DFT results

CsHSe (Pm, monoclinic) was studied in rev-vdW-DF2, where its lowest zone-center optical phonon frequency (negative if imaginary) equals 47.97 cm^-1.